DFT results

* monoclinic C28H20CoN8O12 (C2, #5): r2SCAN+rVV10 electron effective mass m* 18.00 m_e
* cubic Ag3Cd (Pm-3m, #221): r2SCAN (remark: without LO-TO splitting) top zone-centre optical mode 152 cm^-1